DFT results

At the r2SCAN level, PuCl3 (plutonium(III) chloride) [No. 176] shows a total magnetic moment per atom of 1.2 μB per atom. At the PBE level, AcP (actinium phosphide) [No. 225] shows a D_calc of 6.87 g/cm^3, a decomposition energy ΔE_d (compound minus competing phases) of -700 meV/atom and an energy of cohesion of 5.07 eV/atom. According to r²SCAN+D4, HfNCl [P4/nmm] has a total magnetic moment per atom of 0.0 μB per atom. According to PBEsol, Sm2SbN [No. 129] has a thermal pressure coefficient at 300 K (PBEsol) of 2.08 MPa/K. According to r2SCAN, Li2AgSi2 [I41/amd] has a formation energy from the elements of -0.2 eV/atom. At the r2SCAN level, Na2LiNb3O9 [No. 158] shows a D_calc of 4.53 g/cm^3, a decomposition energy ΔE_d (compound minus competing phases) of 15 meV/atom and an energy of cohesion of 5.98 eV/atom. At the PBEsol level, GaBP2 [No. 160] (+1.5% axial strain in the [11-20] direction) (remark: doubtful: the gap is so narrow that the bands may be inverted) shows an electron effective mass of 0.32 mₑ. According to r²SCAN, from the optical spectrum, Ca2HfN2H [No. 164] (wavelength: 1550, thickness: 10) has a conduction-electron plasma energy of 3.49 eV. At the r²SCAN+U+rVV10 level, CsMnCrBr6 [No. 146] shows a largest atomic magnetic moment of 4.50 μ_B, a magnetization of 0.34 T and an energetic preference for ferromagnetism over the lowest-lying alternative ordering of 28 meV per magnetic atom. At the r2SCAN level, Ce2AsO2 [No. 164] shows a volume of 19 Å³ per atom. At the r²SCAN+rVV10 level, beta-CsCoO2 shows a volume of 18 Å³ per atom. At the PBE level, γ-molybdenum monocarbide (+0.75% axial strain in the [11-20] direction) shows a calculated band gap of 0.0 eV. Experiment gives unstrained MoC (NaCl type, Fm-3m) a band gap of 0 eV (a metal, no gap).